At the AMSET without the carriers' screening of phonons (r2SCAN's bands fitted to HSE06's, with spin-orbit coupling) level, ScCsSe2 [R-3m] (temperature: 300, bands: hse06, carriers: electrons, doping: 19) shows a Seebeck coefficient with 10¹⁹ electrons per cm³ at 300 K by AMSET of -308 μV/K, a peak power factor with electrons at 300 K by AMSET of 6.1 μW/(cm K²), a peak power factor with electrons at 300 K by AMSET along the best axis of 6.7 μW/(cm K²), a ratio of the best axis's peak power factor with electrons at 300 K by AMSET to the worst axis's at that doping of 1.4 and a peak figure of merit with electrons at 300 K for an assumed lattice of 0.15.